Computed values

r2SCAN+DMFT at 600 K run on In4Os3TcO14 (R-3m), double counting: following, bands: r2scan, kelvin: 600 finished: magnetic ions' share of the states at the poorer edge of the gap by DMFT, taken as 0 if there is no gap or a wide band sets it = 0.00 %
PBEsol+DMFT at 600 K with a fixed double counting run on niobium iron carbide NbFeC₂ (R3̄m), double counting: fixed, bands: pbesol, kelvin: 600 finished: magnetic ions' share of the states at the poorer edge of the gap by DMFT, taken as 0 if there is no gap or a wide band sets it = 0.00 %
PBEsol+DMFT at 600 K with U = 7.6 eV and a fixed double counting run on vanadium iron silicide V₂Fe₄Si₅ (Ibam), u: 7.6, double counting: fixed, kelvin: 600 finished: magnetic ions' share of the states at the poorer edge of the gap by DMFT, taken as 0 if there is no gap or a wide band sets it = 0.00 %
PBEsol+DMFT at 600 K with a fixed double counting run on Li5Fe4Co2As6 (P4mm) finished: magnetic ions' share of the states at the poorer edge of the gap by DMFT, taken as 0 if there is no gap or a wide band sets it = 0.00 %
PBEsol+DMFT at 600 K run on vanadium chromium gallium nitride V₇CrGa₄N₄ (P6₃mc), double counting: following, bands: pbesol, kelvin: 600 finished: magnetic ions' share of the states at the poorer edge of the gap by DMFT, taken as 0 if there is no gap or a wide band sets it = 0.00 %
PBEsol+DMFT at 600 K run on manganese vanadium oxide MnVO₄ (Imma) finished: magnetic ions' share of the states at the poorer edge of the gap by DMFT, taken as 0 if there is no gap or a wide band sets it = 11 %
r2SCAN+DMFT at 600 K with a fixed double counting run on NaLiTi₃(CN₂)₃N₂ (Cm), double counting: fixed, bands: r2scan, kelvin: 600 finished: magnetic ions' share of the states at the poorer edge of the gap by DMFT, taken as 0 if there is no gap or a wide band sets it = 0.00 %
r2SCAN+DMFT at 600 K with a fixed double counting run on chromium cobalt phosphide CrCo₃P₂ (P2₁/m), double counting: fixed, bands: r2scan, kelvin: 600 finished: magnetic ions' share of the states at the poorer edge of the gap by DMFT, taken as 0 if there is no gap or a wide band sets it = 0.00 %
PBEsol+DMFT at 600 K with a fixed double counting run on intermetallic Dy₄NiHg (F4̄3m) (remark: 4f levels left out) finished: magnetic ions' share of the states at the poorer edge of the gap by DMFT, taken as 0 if there is no gap or a wide band sets it = 0.00 %
PBEsol+DMFT at 600 K with a fixed double counting run on aluminum vanadium sulfide AlV₃S₆ (P1̄), double counting: fixed, bands: pbesol, kelvin: 600 finished: magnetic ions' share of the states at the poorer edge of the gap by DMFT, taken as 0 if there is no gap or a wide band sets it = 0.00 %
PBEsol+DMFT at 600 K with a fixed double counting run on intermetallic Ta₆Mo₅Mn (Immm) finished: magnetic ions' share of the states at the poorer edge of the gap by DMFT, taken as 0 if there is no gap or a wide band sets it = 0.00 %
PBEsol+DMFT at 600 K with a fixed double counting run on lithium tantalum manganese hydride LiTaMnH₆ (F4̄3m), double counting: fixed, bands: pbesol, kelvin: 600 finished: magnetic ions' share of the states at the poorer edge of the gap by DMFT, taken as 0 if there is no gap or a wide band sets it = 0.00 %